Computed values

When cubic Cs<sub>2</sub>AcIO<sub>6</sub> (Fm-3m) (temperature: 300) is calculated with self-consistent phonons (a learned potential corrected by r2SCAN, on DFT's structure as the potential relaxed it when warm), the SCPH phonon entropy S<sub>ph</sub>(300 K) from an ML potential with an r²SCAN correction is 256 J/(mol K) and the onset temperature of phonon stability (SCPH, ML potential corrected to r²SCAN) is 0.0 K.
We ran PET-OMAD, quasi-harmonic to first order, at constant pressure (on a structure that the potential relaxed and DFT didn't) on Zr2GeAs (Cmcm) and found that its heat capacity at constant pressure at 300 K by a learned potential is 96.4 J/(mol K).